[r2SCAN and HSE06] double perovskite NaGdMgWO6: max. longitudinal piezo coefficient e = 0.75 C m⁻², max. longitudinal piezo coefficient d = 3.3 pC/N, largest shear piezoelectric strain coefficient = 6.4 pC/N, absolute value of the hydrostatic piezoelectric charge coefficient = 3.9 pC/N, maximum longitudinal piezoelectric voltage coefficient g_33* = 23.5 mV m/N, max. thickness-mode k² = 1.6 %
[rVV10] hafnium titanium tin sulfide HfTi2SnS8 (P3m1), P = 1 GPa (remark: doubtful: the gap is so narrow that the bands may be inverted): harmonic mean of the directional hole effective masses = 0.771 m₀
[Boltzmann equation in the hybrid HSE06] mercury telluride (HgTe) (F-43m), temperature: 300 (remark: without scattering by electrons): average lattice thermal conductivity at room temperature from the Boltzmann transport equation (HSE06) = 2.45 W m⁻¹ K⁻¹, lowest principal lattice thermal conductivity (LTC) at room temperature from an HSE06 phonon BTE calculation = 2.45 W m⁻¹ K⁻¹, ratio of κ_L along the most conductive direction to that along the least conductive at room temperature (Boltzmann transport, HSE06) = 1.00; vs experimental value: thermal conductivity = 2.1 W/(m K) (zincblende, polycrystal, 293 K, lattice part)
[r2SCAN meta-GGA] Ba2PdAl7 (P-4m2): Re ε_r at 633 nm wavelength = 0.47, imaginary dielectric function ε_2(633 nm) = 27
[r2SCAN meta-GGA] intermetallic AuIn6Sn2 (P-62m): CIELAB lightness = 93, CIELAB a* = -1, CIELAB b* = 0.00, C*_ab = 1
[r2SCAN meta-GGA] α-calcium fluoride, calcium divacancy (V_Ca–V_Ca) (remark: the host may rearrange around v_Ca–v_Ca(-1); the host may rearrange around v_Ca–v_Ca(-2)): trap level E_t − E_v (1-/2-) = 0.85 eV
[HSE06 hybrid DFT] indium aluminum phosphide InAlP2 (P-4m2), substitutional O on the P site: trap level E_t − E_v (1+/1-) = 1.13 eV, trap depth E_c − E_t (1+/1-) = 1.14 eV
[r2SCAN shifted to the HSE06 gap] Ba3PbTa2O9 (P-3m1): refractive index n (λ → ∞) = 2.11, electronic contribution to the dielectric constant = 4.46, real part of the complex refractive index at 589 nm = 2.17, birefringence in the long-wavelength limit = 0.027, birefringence at a wavelength of 589 nm = 0.033, Abbe number = 25